## Rb2ThCl6 (space group P21/c, No. 14)
r2SCAN+rVV10 results
computed direct gap E_g,dir with spin-orbit coupling included: 5.31 eV

## Ba2Mg2Bi3 (space group C2/m)
r2SCAN+rVV10 results
computed direct gap E_g,dir with spin-orbit coupling included: 0.06 eV

## KLiCu2Te2 (space group C2/m)
r2SCAN results
computed direct gap E_g,dir with spin-orbit coupling included: 0.76 eV

## Ba4Sb6O19 (space group I23, No. 197)
r2SCAN results
computed direct gap E_g,dir with spin-orbit coupling included: 1.84 eV

## RaYAgSe3 (space group Cmcm, No. 63)
r2SCAN+rVV10 results
computed direct gap E_g,dir with spin-orbit coupling included: 1.89 eV

## panichiite ((NH4)2SnCl6)
r2SCAN+rVV10 results
computed direct gap E_g,dir with spin-orbit coupling included: 2.98 eV

## Rb3PbSn2Cl9 (space group P-3m1, No. 164)
r2SCAN+rVV10 results
computed direct gap E_g,dir with spin-orbit coupling included: 0.63 eV

## BaYAgTe3 (space group C2/m, No. 12)
r2SCAN+rVV10 results
computed direct gap E_g,dir with spin-orbit coupling included: 0.88 eV

## 1:2 ordered perovskite Ba3MgTa2O9
r2SCAN results
computed direct gap E_g,dir with spin-orbit coupling included: 3.93 eV

## C8H10O8P2U (space group P21/c, No. 14)
r2SCAN+rVV10 results
computed direct gap E_g,dir with spin-orbit coupling included: 1.58 eV

## Cs3U2O6(AsO4) (space group C2/c, No. 15)
r2SCAN results
computed direct gap E_g,dir with spin-orbit coupling included: 2.05 eV

## Rb2BaHgCl6 (space group P21/c, No. 14)
r2SCAN+rVV10 results
computed direct gap E_g,dir with spin-orbit coupling included: 3.65 eV

## Cs4AuI3 (space group Cmmm, No. 65)
r2SCAN+rVV10 results
computed direct gap E_g,dir with spin-orbit coupling included: 3.63 eV

## YbHCl (space group P4/nmm, No. 129)
r2SCAN results
computed direct gap E_g,dir with spin-orbit coupling included: 0.21 eV

## ordered Sn0.75Ge0.25Br2 (space group R-3m, No. 166)
r2SCAN+rVV10 results
computed direct gap E_g,dir with spin-orbit coupling included: 2.12 eV

## HfZrO4 (space group I41md)
r2SCAN results
computed direct gap E_g,dir with spin-orbit coupling included: 4.34 eV